Calculated properties

Sr$_2$NbO$_4$ (I4/mmm, #139) by SCAN+rVV10 => volume of the conventional unit cell (Z = 2) 202.5 Å³
LiAlSe2 (Cm, monoclinic) by DFT-PBE => unit cell volume 190.4 Å³, number of atoms in the cell 8
CsBaBr$_3$ (I4/mcm, #140) by SevenNet-0+D3(BJ) (machine-learned potential) => unit-cell volume 906.4 Å³, number of atoms in the cell 20, volume per atom 45.32 Å³
SrLaAgSTe2 (Cmcm) by DFT-PBEsol => unit cell volume (24 atoms) 677.8 Å³, volume per atom 28.24 Å³
CdZnSi$_2$O$_6$ (R3, #146) by CHGNet 0.3.0 (machine-learned potential) => cell volume (hexagonal axes) 322.1 Å³, number of atoms in the cell 30
TiNbC2 (C2/m) by DFT-r2SCAN => volume of the conventional unit cell (16 atoms) 171.5 Å³
CuBe$_3$ (P6$_3$/mmc, #194) by DFT-r2SCAN => unit cell volume 70.40 Å³, number of atoms in the cell 8
ZnGa$_2$GeN$_4$ (Pm, #6) by DFT-r2SCAN => volume of the unit cell (8 atoms) 91.17 Å³, volume per atom 11.40 Å³
Pr8RhV4O20(AsO4)3 (I-42m) by DFT-r2SCAN => unit-cell volume 1425 Å³, number of atoms in the cell 96
Ca2Ir3Ge5 (Ibam) by DFT-r2SCAN => cell volume 724.0 Å³, number of formula units Z 4
SnTaWO$_7$ (P2$_1$/m, #11) by DFT-r2SCAN => unit cell volume 261.4 Å³, number of formula units Z 2
PdAg2ZnAl4 (Amm2) by WC => unit cell volume (16 atoms) 250.8 Å³
C$_9$H$_6$O$_3$OsTe (P2$_1$/c, #14) by r2SCAN+rVV10 => conventional cell volume (80 atoms) 1030 Å³
Tl$_2$O$_2$ClBr (Pmm2, #25) by r2SCAN+D3(BJ) => cell volume (6 atoms) 132.4 Å³
InGaAlSb$_3$ (Cm, #8) by DFT-PBEsol => unit-cell volume 368.6 Å³, number of formula units Z 2
SrAu$_2$Ga (P6$_3$/mmc, #194) by PET-OMAD-S (machine-learned potential) => cell volume (8 atoms) 182.2 Å³